According to PET-OMAD-S (machine-learned potential), Zr2HfB6 (R-3m) has a linear CTE α_avg (300 K) of 5.567 ppm/°C, a mean Gruneisen parameter ⟨γ⟩ (300 K) of 1.360, an isobaric heat capacity C_p at T = 300 K of 150.84 J/(mol K) and a S(298.15 K) of 121.86 J/(mol K).
According to PET-OMAD-S (machine-learned potential), AlB2-type MgB2 (P6/mmm) has a linear CTE α_avg (300 K) of 3.800 ppm/°C, a mean Gruneisen parameter ⟨γ⟩ (300 K) of 0.607, an isobaric heat capacity C_p at T = 300 K of 47.91 J/(mol K) and a S(298.15 K) of 33.48 J/(mol K). When it is measured, the linear thermal expansion coefficient is 8.3 10⁻⁶/K (298 K, approximate value), the heat capacity is 11.43 cal/(mol K) (293 K) and the standard entropy is 8.6 cal/(mol K) (298 K).
According to PET-OMAD-S (machine-learned potential), Ag (Fm-3m) has a linear CTE α_avg (300 K) of 16.86 ppm/°C, a mean Gruneisen parameter ⟨γ⟩ (300 K) of 2.346, an isobaric heat capacity C_p at T = 300 K of 25.11 J/(mol K) and a S(298.15 K) of 40.66 J/(mol K). Experimentally, it has a linear thermal expansion coefficient of 18.9 10⁻⁶/K (fcc), a Grüneisen parameter of 2.4 (close-packed), a heat capacity of 25.4 J/(mol K) (fcc, 298 K) and a standard entropy of 10.2 cal/(mol K) (298 K, heat capacity integration).
At the DFT (PBEsol) level, YTlTe2 (R-3m) shows a wavenumber of the lowest-lying optical phonon at the Brillouin zone centre (negative if imaginary) of 48.08 cm-1, a linear CTE α_avg (300 K) of 17.95 ppm/°C, a linear thermal expansivity normal to the c-axis at 300 K of 15.04 ppm/°C, a linear thermal expansivity along c at 300 K of 23.77 ppm/°C, a mean Gruneisen parameter ⟨γ⟩ (300 K) of 1.579 and an isobaric heat capacity C_p at T = 300 K of 100.44 J/(mol K).